First-principles data

Task: estimate the GLLB-SC result for CaS₂ (I4/mcm, no. 140).
Answer: electron effective mass 0.58 electron masses

Task: estimate the DFT-PBEsol result for Lu₂AlGaW₂O₁₂ (P3̄, no. 147).
Answer: electron effective mass 1.14 electron masses

Task: estimate the r2SCAN+U result for Na₃Mo(PO₄)₂ (P3̄m1, no. 164).
Answer: electron effective mass 2.90 electron masses

Q: What does r2SCAN+rVV10 give for C₁₀H₆O₄ (Fdd2, no. 43)?
A: The electron effective mass is 6.40 electron masses.

Q: What does DFT (r2SCAN) give for CuNbO₃ (P2₁/c, no. 14)?
A: The electron effective mass is 1.20 electron masses.

Q: What does rVV10 give for C20H14S2 (P21/c) (at 3 GPa)?
A: The electron effective mass is 1.32 electron masses.

Task: estimate the r2SCAN+rVV10 result for C₁₅H₁₂S₄ (P2₁2₁2, no. 18).
Answer: electron effective mass 5.40 electron masses

Q: What does hybrid DFT (HSE06) give for Au₂CdSiS₂Se₂ (Fmm2, no. 42)?
A: The electron effective mass is 0.12 electron masses.

Q: What does hybrid DFT (HSE06) give for IrSbTe (P2₁3, no. 198) (under biaxial strain of -1% in the (111) plane)?
A: The electron effective mass is 0.73 electron masses.

Task: estimate the DFT-PBEsol result for Cs₂MgCdP₂ (P4̄m2, no. 115).
Answer: electron effective mass 0.27 electron masses

Task: estimate the DFT (r2SCAN) result for Li₂CdSnS₄ (I4̄2m, no. 121).
Answer: electron effective mass 0.27 electron masses

Task: estimate the DFT-PBEsol result for CdP₂O₆ (P3̄1m, no. 162).
Answer: electron effective mass 0.37 electron masses